DFT results

| formula | symmetry | theory | result |
|---|---|---|---|
| Ge2H2O3 | R-3 | r²SCAN+D4 | unit cell volume (hexagonal axes, 84 atoms) 1163 Å³; volume per atom 13.85 Å³ |
| PbTi3O7 | R-3 | r²SCAN | unit cell volume (hexagonal axes) 916.1 Å³; number of formula units Z 6; volume per atom 13.88 Å³ |
| Mn3V2S8 | P-3m1 | GGA-PBE | unit cell volume 217.2 Å³; number of atoms in the cell 13 |
| BaCaSnO4 | Cmc2_1 | HSE | unit cell volume (28 atoms) 422.4 Å³; volume per atom 15.08 Å³ |